{"compound": "Pb3Cd2S3Te2", "space_group": "R3m", "system": "[1-100] axis strained uniaxially by -1.5%", "method": "HSE06", "average strain perpendicular to the loading direction [%]": 0.647}
{"compound": "CuGaW2O6", "space_group": "R3", "system": "+1.6% biaxial strain in the (0001) plane, other dimensions held", "method": "MS0", "density of states within about 0.2 eV of the Fermi energy [states/eV per atom]": 0.533}
{"compound": "C11H13NO", "space_group": "P21", "method": "r²SCAN+rVV10", "H–N nearest-neighbor distance [Å]": 1.01, "C–H nearest-neighbor distance [Å]": 1.08, "C–O nearest-neighbor distance [Å]": 1.37, "nearest-neighbour C–C distance [Å]": 1.38, "C–N nearest-neighbor distance [Å]": 1.38}
{"compound": "ZnSc2VO6", "space_group": "P1", "method": "r²SCAN+U", "bulk modulus B [GPa]": 153}
{"compound": "Mg3RhBi", "space_group": "Pmma", "method": "r2SCAN", "color coordinate L*": 77, "CIELAB red-green coordinate a*": 3, "CIELAB b* (+ yellow, − blue)": -2, "chroma C*": 4}
{"compound": "Sc4PtZnGa2", "space_group": "R-3m", "method": "r2SCAN", "Ga quadrupolar coupling constant CQ (absolute value) [MHz]": 0.534, "highest-frequency Ga NQR line [MHz]": 0.267}
{"compound": "Pt2AgIn", "space_group": "Cmmm", "method": "r2SCAN", "electronic density of states at the Fermi level N(EF) [per eV per atom]": 0.29}
{"compound": "SrCu3Au2", "space_group": "P6/mmm", "method": "r2SCAN", "interband imaginary permittivity ε″ at 3 eV": 7.3, "interband imaginary permittivity ε″ at 5 eV": 3.9}
{"compound": "FeCo2Ge4", "space_group": "C2/m", "method": "r2SCAN", "single-crystal elastic constant C46 [GPa]": 2.2}
{"compound": "Si3CSn2", "space_group": "Imm2", "system": "-0.75% (100) biaxial strain", "method": "rVV10", "calculated bandgap energy [eV]": 0.0}
{"compound": "Ta2Ti2C3", "space_group": "R3m", "method": "PBEsol+DMFT", "maximum dynamically screened moment of a d shell in the paramagnetic state [Bohr magnetons]": 0.076, "max. instantaneous d moment [Bohr magnetons]": 1.522, "m*/m_band": 1.041}
{"compound": "Nb4Co5Bi5", "space_group": "I-4", "method": "r2SCAN", "energy above hull (E_hull) [meV atom⁻¹]": 67, "cohesive energy of the solid [eV atom⁻¹]": 4.35, "crystallographic density Dx [g/cm3]": 10.49, "E_form (SOC) [eV atom⁻¹]": 0.044}
{"compound": "Sr3AlAs3", "space_group": "Cmce", "system": "Mg-for-Al substitution", "method": "r²SCAN+rVV10 with HSE06 band edges", "remark": "further charges may be stable", "trap level Et − Ev (0/-1) [eV]": 0.23, "trap depth Ec − Et (0/-1) [eV]": 1.36}
{"compound": "Tl2Ra3O6", "space_group": "I4/mmm", "method": "r2SCAN", "maximum ρλ over the transport axes [×10⁻¹⁶ Ω m²]": 699}
{"compound": "C9H16N2O4S", "space_group": "P21", "method": "r²SCAN+rVV10", "average volume per atom [Å³ per atom]": 8}
{"compound": "Ti4VFe", "space_group": "C2/m", "method": "r2SCAN", "remark": "metallic, and in good metals electrons carry most of the heat", "Pugh's ratio B/G": 2.02, "longitudinal sound velocity [km/s]": 5.93, "sound velocity vT (shear mode) [km/s]": 3.24, "average sound velocity [km/s]": 3.61, "θ_Debye [K]": 434, "κph,min [W/(m K)]": 1.1}
{"compound": "BiSiTe3", "space_group": "P-31m", "system": "vacancy on the Si sublattice", "method": "r²SCAN+rVV10 with HSE06 band edges", "remark": "further charges may be stable", "emission FWHM at 300 K for electron capture in charge state +2 [eV]": 0.33}
{"compound": "CrCoRu2", "space_group": "P4/mmm", "method": "r2SCAN", "reflectivity for light of wavelength 450 nm [%]": 66, "reflectivity for light of wavelength 550 nm [%]": 66, "reflectivity for light of wavelength 633 nm [%]": 65, "reflectivity for light of wavelength 650 nm [%]": 65}
{"compound": "Ti2V3Mo4", "space_group": "P-3m1", "method": "r2SCAN", "Ti 3d PDOS at EF (states/eV/Ti atom)": 1.01, "V 3d PDOS at EF (states/eV/V atom)": 1.03, "Mo 4d PDOS at EF (states/eV/Mo atom)": 0.69}
{"compound": "C12H10Cl2N2", "space_group": "P-1", "method": "HSE06", "calculated minimum direct band gap [eV]": 3.63, "calculated band gap in the presence of spin-orbit coupling [eV]": 3.42}
{"compound": "Ta5AgIn4", "space_group": "P4/mmm", "system": "at 4 GPa", "method": "r2SCAN", "density of states within about 0.2 eV of the Fermi energy [states/eV per atom]": 0.517}
{"compound": "La2MgAg4In3", "space_group": "P-4m2", "method": "r2SCAN", "shear modulus μ [GPa]": 13.9, "Young's modulus [GPa]": 39.0, "Poisson's ratio (μ)": 0.40, "crystallographic density Dx [g/cm3]": 7.33, "bulk modulus B [GPa]": 66.2}
{"compound": "TiNi2Si", "space_group": "P63/mmc", "system": "lattice parameters set to ScNi2Si values", "method": "HSE06", "density of states within about 0.2 eV of the Fermi energy [states/eV per atom]": 0.692}
{"compound": "Li2AuCd2", "space_group": "C2/m", "method": "r2SCAN", "calculated band gap in the presence of spin-orbit coupling [eV]": 0.00}
{"compound": "EuGa2(SeO3)4", "space_group": "P2/m", "method": "r2SCAN", "electron effective mass along [010] [m_e]": 0.54, "electron m* at 13° relative to [10−1] [m_e]": 0.56, "electron m* at 12° relative to [101] [m_e]": 1.1}
{"compound": "AuP2O6", "space_group": "C2/c", "method": "r2SCAN", "magnitude of the Au spin magnetic moment with spin-orbit coupling [Bohr magnetons]": 0.55}
{"compound": "CuZn2MnS4", "space_group": "I-42m", "method": "r2SCAN", "plasma energy ħω_p [eV]": 2.34, "Fermi-surface rms average of vF [×10⁵ m/s]": 3.31, "ρ0λ product [×10⁻¹⁶ Ω m²]": 33.3, "lowest plasma frequency ωp [eV]": 1.84, "ωp,max [eV]": 2.55, "figure of merit ρλ along the optimal transport axis [×10⁻¹⁶ Ω m²]": 28.2}
{"compound": "SrAg2InGe", "space_group": "Imm2", "method": "r2SCAN", "Ag–Ge nearest-neighbor distance [Å]": 2.57, "In–Ge nearest-neighbor distance [Å]": 2.76, "Sr–Ge nearest-neighbor distance [Å]": 3.38}
{"compound": "SrH2CdO2Cl2", "space_group": "P3m1", "method": "PBEsol", "remark": "doubtful", "mh* (harmonic average over directions) [m_e]": 2.781}
{"compound": "K2Mn3Te4", "space_group": "Ibam", "method": "r²SCAN+rVV10 shifted to the HSE06 gap", "calculated absorption onset relative to the band gap [eV]": 0.14, "direct absorption onset at α = 10 μm⁻¹ [eV]": 3.17, "optical absorption coefficient for vertical transitions at a wavelength of 589 nm [per μm]": 0.00, "ideal solar cell efficiency for a 0.5 μm thick absorber with direct absorption only [%]": 7.6}
{"compound": "CuPdO2", "space_group": "Pmna", "method": "r²SCAN+U", "Cu–O nearest-neighbor distance [Å]": 1.95, "Pd–O nearest-neighbor distance [Å]": 2.02}
{"compound": "Ca3Si9B36C", "space_group": "R3m", "method": "r²SCAN + spin-orbit coupling", "ratio of electrical conductivity to relaxation time at 900 K without doping [×10¹⁸ per Ω m s]": 7.8e-05}